Crystal & Symmetry & Functional & Result \\
\hline
CaZn4Ga3 & P4/mmm & DFT (r2SCAN) & conventional cell volume (8 atoms) 145.4 Å³ \\
fluorite-type lutetium dihydride & - & DFT (PBEsol) & conventional cell volume (12 atoms) 121.9 Å³; volume per atom 10.16 Å³ \\
triclinic Na₂CuFe₃O₈ & P1, No. 1 & DFT (r2SCAN) & conventional cell volume (14 atoms) 160.6 Å³ \\
trigonal K₂LiTiCl₆ & P3̄m1, No. 164 & DFT (PBEsol) & conventional cell volume (Z = 1) 242.9 Å³ \\
orthorhombic GeSi₃O₈ & Pmmm, No. 47 & DFT-LDA & conventional cell volume 97.32 Å³; number of atoms in the cell 12 \\
orthorhombic SnIrSe & Pbca, No. 61 & DFT (r2SCAN) & conventional cell volume (24 atoms) 481.9 Å³; volume per atom 20.08 Å³ \\
B19 MoIr & - & DFT (r2SCAN) & conventional cell volume 58.91 Å³; number of atoms in the cell 4 \\
BiMg2O2(PO4) & Cmcm & DFT (r2SCAN) & conventional cell volume 492.4 Å³; number of formula units Z 4 \\
hexagonal Y₃PdIn₅ & P6̄2m, No. 189 & r2SCAN-L & conventional cell volume (9 atoms) 217.5 Å³; volume per atom 24.16 Å³ \\
tetragonal Ag₂HgSiO₄ & I4̄2m, No. 121 & hybrid DFT (HSE06) & conventional cell volume 233.8 Å³; number of atoms in the cell 16 \\
A15 vanadium-gallium & - & HSE06+D3 & conventional cell volume (Z = 2) 109.2 Å³; volume per atom 13.65 Å³ \\
tetragonal AgBiF₄ & I4₁/amd, No. 141 & r2SCAN+rVV10 & conventional cell volume (Z = 4) 357.4 Å³ \\
orthorhombic NiSbAs & Pmn2₁, No. 31 & PET-OMat-S (machine-learned potential) & conventional cell volume 113.8 Å³; number of atoms in the cell 6 \\
orthorhombic InAl₂B₂As₅ & Imm2, No. 44 & r2SCAN+SOC & conventional cell volume (Z = 2) 394.7 Å³ \\
rhombohedral Hf₅CN₄ & R3̄m, No. 166 & PET-OMAD-S (machine-learned potential) & conventional cell volume (hexagonal axes, Z = 3) 346.4 Å³ \\
tetragonal CuGaF₂Cl₂ & P4mm, No. 99 & DFT-LDA & conventional cell volume 104.4 Å³; number of formula units Z 1 \\
HfMoN2 & Imm2 & DFT (PBE) & conventional cell volume (Z = 4) 176.5 Å³ \\
hexagonal Sc₃NTe₃ & P6̄2m, No. 189 & PET-OMat-S (machine-learned potential) & conventional cell volume (7 atoms) 172.2 Å³ \\
TaRuO4 & Cmmm & mBEEF & conventional cell volume 135.4 Å³; number of formula units Z 2 \\
tetragonal HgBa₂FeO₄ & P4/mmm, No. 123 & DFT (PBEsol) & conventional cell volume (Z = 1) 145.1 Å³ \\
rhombohedral TiSn₂GeO₆ & R3m, No. 160 & DFT (r2SCAN) & conventional cell volume (hexagonal axes, Z = 3) 359.4 Å³ \\
TiGeSi2O8 & P3 & PET-OMAD-S (machine-learned potential) & conventional cell volume 215.1 Å³; number of atoms in the cell 12 \\
tetragonal niobium phosphide (NbP) & I4₁md, No. 109 & PET-MAD-S 1.6+D3(BJ) (machine-learned potential) & conventional cell volume 125.6 Å³; number of atoms in the cell 8; volume per atom 15.70 Å³ \\
monoclinic CaIn₂F₈ & P2₁/c, No. 14 & optB86b-vdW & conventional cell volume 328.0 Å³; number of atoms in the cell 22; volume per atom 14.91 Å³ \\